Computed values

Within rev-vdW-DF2, VSn₄S₁₀ [No. 164] is found to have a cell volume V of 328.1 Å³ and a number of atoms in the cell of 15. Within r²SCAN+U+rVV10, VSe₂F₅ [No. 2] is found to have a unit cell volume (Z = 1) of 126.3 Å³.